PET-MAD, harmonic, on a structure that the potential relaxed and DFT didn't predicts that LaPtSi (I4<sub>1</sub>md) has a ratio of the lowest phonon gap's upper edge to its lower (1 if there is no gap) by a learned potential of 1.19, a zero-point energy by a learned potential of 24.7 meV per atom and a vibrational entropy at 298 K by a learned potential of 124.2 J/(mol K).
a learned potential, harmonic, at constant volume, on a structure that the potential relaxed and DFT didn't predicts that Sc<sub>6</sub>Be<sub>16</sub>Si<sub>7</sub> (P-6) has a harmonic heat capacity at 298 K by a learned potential of 534 J/(mol K).
PBEsol, harmonic, at constant volume predicts that NaCaAgC<sub>4</sub> (R3m) has a harmonic heat capacity at 298 K by PBEsol of 139.3 J/(mol K).
Measurements on CoB (Pnma) find a heat capacity of 34.6 J/(mol K) (B27, 298 K) and a standard entropy of 30.6 J/(mol K) (298 K). PBEsol gives CoB (Pnma) a lowest optical phonon at the zone centre (negative if imaginary) of 208.2 cm⁻¹, a mean linear thermal expansion coefficient at 300 K of 6.944 10⁻⁶/K, a mean Grüneisen parameter at 300 K of 1.742, a heat capacity at constant pressure at 300 K of 36.20 J/(mol K) and an entropy at 298.15 K of 29.62 J/(mol K).
a learned potential, harmonic, at constant volume, on a structure that the potential relaxed and DFT didn't predicts that Cs<sub>3</sub>InGa<sub>2</sub>S<sub>6</sub> (C2/c) has a harmonic heat capacity at 298 K by a learned potential of 277 J/(mol K).
PBEsol, harmonic predicts that RbCu<sub>2</sub>Si (R-3m) has a ratio of the lowest phonon gap's upper edge to its lower (1 if there is no gap) by PBEsol of 1.28, a zero-point energy by PBEsol of 29.8 meV per atom and a vibrational entropy at 298 K by PBEsol of 152.4 J/(mol K).
PBEsol gives CuPt-type In<sub>0.5</sub>Ga<sub>0.5</sub>As a lowest optical phonon at the zone centre (negative if imaginary) of 46.10 cm⁻¹, a mean linear thermal expansion coefficient at 300 K of 6.251 10⁻⁶/K, a thermal expansion coefficient across the c axis at 300 K of 6.414 10⁻⁶/K, a thermal expansion coefficient along the c axis at 300 K of 5.925 10⁻⁶/K, a mean Grüneisen parameter at 300 K of 0.737 and a heat capacity at constant pressure at 300 K of 47.34 J/(mol K).
PET-MAD, harmonic, at constant volume, on a structure that the potential relaxed and DFT didn't predicts that AcAlCl<sub>6</sub> (C2) has a harmonic heat capacity at 298 K by a learned potential of 184.0 J/(mol K).